DFT results

Q: What does r2SCAN+U shifted to the HSE06 gap give for Fe₃CaF₉ in P2₁/m?
A: The calculated onset above band gap is 1.99 eV, the onset of direct absorption at 10 per μm is 3.71 eV, the direct absorption at 589 nm is 0.00 per μm and the efficiency of an ideal solar cell 0.5 μm thick by direct absorption is 2.4 %.